compound & symmetry & system & functional & result \\
\hline
CuAgCdSnS4 & I-4 & - & DFT (PBEsol) & VRH shear modulus G 20.22 GPa; VRH Young's modulus 55.23 GPa; single-crystal elastic constant C11 85.45 GPa; single-crystal elastic constant C12 62.92 GPa; single-crystal elastic constant C13 59.66 GPa; single-crystal elastic constant C33 81.53 GPa \\
RbVOBr4 & C2, No. 5 & - & DFT (PBEsol) & VRH shear modulus G 4.44 GPa; VRH Young's modulus 11.33 GPa; νH 0.275; vL (polycrystal) 1.905 km/s; transverse acoustic velocity vT in polycrystalline form 1.061 km/s; Debye temperature from elastic constants 115.3 K \\
Ca2ZnO3 & Immm, No. 71 & - & rigid-ion Morse (force field) & VRH shear modulus G 53.22 GPa; VRH Young's modulus 138.7 GPa; νH 0.303; vL (polycrystal) 6.678 km/s; transverse acoustic velocity vT in polycrystalline form 3.550 km/s; Debye temperature from elastic constants 506.4 K \\
RbKO2 & C2/m, No. 12 & SL with (m, n) = (2, 2) & DFT (PBEsol) & VRH shear modulus G 14.48 GPa; VRH Young's modulus 38.03 GPa; median optical excitation energy 9.350 eV; νH 0.314; vL (polycrystal) 4.058 km/s; transverse acoustic velocity vT in polycrystalline form 2.115 km/s \\